Simulation summary

When CsCe2S6 (space group Amm2) is calculated with r2SCAN+rVV10, the Drude plasma energy ħΩ_p is 0.62 eV, the root-mean-square Fermi velocity is 0.89 ×10⁵ m/s, the interconnect figure of merit ρλ is 120 ×10⁻¹⁶ Ω m², the smallest principal plasma frequency is 0.02 eV, the highest plasma frequency ω$_p$ in any direction is 1.07 eV and the figure of merit ρλ along the optimal transport axis is 40.1 ×10⁻¹⁶ Ω m².
We ran r2SCAN+rVV10 on GaSn5Te6 (space group C2/m) and found that its mean Bader effective charge Q$_B$ of Ga is 0.46 e, its mean Bader effective charge Q$_B$ of Sn is 0.68 e and its mean Bader effective charge Q$_B$ of Te is -0.65 e.
We ran r²SCAN on Li$_3$P$_7$ (space group P2$_1$2$_1$2$_1$) (at a temperature of 300 K) and found that its lattice contribution to the thermal conductivity is 0.86 W/m-K, its κ$_L$ (isotopically pure) is 0.86 W/m-K, its lattice thermal conductivity at a grain size of 100 nm is 0.74 W/m-K, its lattice contribution to the thermal diffusivity is 0.48 mm²/s, its isochoric heat capacity per unit volume is 1.77 MJ/(m³ K) and its heat-capacity-weighted anharmonic linewidth (% of frequency) is 4.9.
When the (110) surface of CuGaTeSe (space group Cc) (outermost layer Se, subsurface Ga, Se and Ga and, on the other side, outermost layer Cu, subsurface Te) is calculated with r2SCAN+rVV10, the γ$_{avg}$ is 0.60 J m-2 and the mean tensile surface stress averaged over in-plane directions is 0.1 N/m.
We ran r²SCAN on BiZn$_2$VO$_6$ (space group P$\bar{1}$) (at a temperature of 300 K) and found that its cubic anharmonic force as a percentage of the harmonic force at classical thermal displacements is 16, its percentage of the inverse lifetime of heat-carrying phonons due to four-phonon collisions is 18 and its Wigner coherence term as a percentage of total κ$_L$ is 20.
When CaSe$_4$Br$_6$ (space group P$\bar{1}$) is calculated with r2SCAN+rVV10, the Se 4p orbital occupancy per atom is 3.7, the Br 4p orbital occupancy per atom is 5.4 and the Br 4p-band center vs. VBM (occupied states) is -1.58 eV.
We ran r²SCAN on Y$_2$CuAu$_3$Si$_4$ (space group P$\bar{4}$m2) and found that its average volume of yttrium atoms by Bader partitioning is 15.4 Å³, its average volume of copper atoms by Bader partitioning is 13.8 Å³, its average volume of gold atoms by Bader partitioning is 24.1 Å³ and its average volume of silicon atoms by Bader partitioning is 15.5 Å³.
We ran r²SCAN on Rb$_2$MoOCl$_5$ (space group I4mm) (+2% biaxial strain in (110), no Poisson relaxation) and found that its mean nearest-neighbor separation is 2.513 Å, its shortest Rb nearest-neighbour distance is 3.533 Å and its maximum distance from Rb to its first-shell neighbors is 3.632 Å.
When zinc-blende ZnS (using the r²SCAN-relaxed structure) is calculated with AFQMC, under hydrostatic pressure (remark: in a supercell of 8 atoms, carried to the infinite crystal by the RPA), the bulk modulus B is 84 GPa. Experiment gives it a bulk modulus of 75.2 GPa (sphalerite).
We ran r2SCAN with HSE06 band edges on $\mathrm{O_{P}}$ in YZnPO (space group R$\bar{3}$m) (defect formation energy minimized over growth conditions) (remark: further charges may be stable) and found that its defect formation energy at the valence band maximum (q = +1) is 1.53 eV, its defect formation energy at the valence band maximum (q = -1) is 2.18 eV, its defect formation energy at the valence band maximum (q = -2) is 4.04 eV and its defect formation energy at the valence band maximum (q = -3) is 5.79 eV.
When CdZnBe2O4 (space group Pc) is calculated with HSE06, the computed band-gap energy is 3.70 eV.
We ran r²SCAN on $\mathrm{Sn_{Ge}}$ in La$_6$SiGe$_2$Se$_3$ (space group P$\bar{1}$) (sublattice concentration 1/6) and found that its ΔE$_{sub}$ is 0.52 eV.